Task: estimate the r2SCAN+rVV10 result for Na<sub>2</sub>TlAsS<sub>4</sub> [#31].
Answer: mean Bader charge on sodium atoms 0.86 e, mean Bader charge on thallium atoms 0.61 e, mean Bader charge on arsenic atoms 1.20 e and mean Bader charge on sulfur atoms -0.89 e

Q: What does r2SCAN give for Ba3PuTi2O9 [P-3m1]?
A: The calculated min. direct gap is 1.32 eV and the calculated E<sub>g</sub> (with SOC) is 1.23 eV.

Task: estimate the r2SCAN+rVV10 result for TiAl (001) on top of Lu<sub>2</sub>O<sub>3</sub> (100).
Answer: shortest film–substrate distance 1.96 Å and dipole potential step across the interface 0.410 eV

Task: estimate the r2SCAN+D3(BJ) result for a sheet of Hf2Ta2S3Se5 [Pm] (2 layers).
Answer: energy of cleavage 0.41 J m-2

Task: estimate the HSE06 result for YSbSe<sub>3</sub> [#62].
Answer: calculated bandgap energy 1.35 eV

Task: estimate the r2SCAN result for Y<sub>2</sub>TeS<sub>2</sub> [#71].
Answer: magnetic moment per atom 0.00 μ_B/atom

Task: estimate the r2SCAN+rVV10 result for melt-quenched amorphous (HfO<sub>2</sub>)<sub>0.615</sub>(TiO<sub>2</sub>)<sub>0.24</sub>(ZrO<sub>2</sub>)<sub>0.104</sub>(Al<sub>2</sub>O<sub>3</sub>)<sub>0.042</sub> (remark: a learned potential made the glass).
Answer: mass density ρ<sub>m</sub> 7.552 g/cc, Young's modulus 148.658 GPa, mean number of nearest neighbours around a cation 6.256, mean nearest-neighbour bond distance 2.063 Å and energy of formation from the elements -3.590 eV/atom

Task: estimate the WC result for a neutral Zr antisite on the Hf site in ordered Hf<sub>0.5</sub>Zr<sub>0.5</sub>Ge [#166] (28-atom supercell).
Answer: density of states within about 0.4 eV of the Fermi energy 0.277 states/eV per atom